1. tetragonal Ti<sub>5</sub>WCo<sub>4</sub> (P4/mmm, tetragonal): PBEsol unit-cell volume 132.1 Å³, number of atoms in the cell 10, volume per atom 13.21 Å³
2. tetragonal MoCo<sub>2</sub>NiAl<sub>2</sub> (I4mm, tetragonal): EAM (force field) unit-cell volume 331.1 Å³, number of formula units Z 4
3. MgIn3Te4 (Pm-3m): r2SCAN unit-cell volume 235.0 Å³, number of formula units Z 1
4. cubic ScAgGa<sub>2</sub> (Fm-3m, cubic): MS-PBEl unit-cell volume 284.5 Å³, number of formula units Z 4
5. orthorhombic CsVO<sub>3</sub> (Pbcm, orthorhombic): r2SCAN unit-cell volume (20 atoms) 388.2 Å³, volume per atom 19.41 Å³
6. tetragonal CaSeO<sub>4</sub> (I-4, tetragonal): rSCAN unit-cell volume 313.1 Å³, number of atoms in the cell 12
7. CuHg12Cd11O24 (C2/m): r2SCAN unit-cell volume (96 atoms) 1486 Å³
8. trigonal KVMoCl<sub>6</sub> (P3, trigonal): r2SCAN+rVV10 unit-cell volume 241.3 Å³, number of formula units Z 1, volume per atom 26.81 Å³
9. orthorhombic Na<sub>2</sub>TlCl<sub>3</sub> (Immm, orthorhombic): r2SCAN+SOC unit-cell volume 314.3 Å³, number of formula units Z 2
10. orthorhombic InGaPSb (Pmm2, orthorhombic): HISS unit-cell volume (8 atoms) 212.6 Å³, volume per atom 26.57 Å³
11. monoclinic Cu<sub>2</sub>SiTe<sub>3</sub> (Cm, monoclinic): PBEsol unit-cell volume 304.8 Å³, number of atoms in the cell 12
12. trigonal InSiCN (P3m1, trigonal): SCAN unit-cell volume 50.19 Å³, number of atoms in the cell 4, volume per atom 12.55 Å³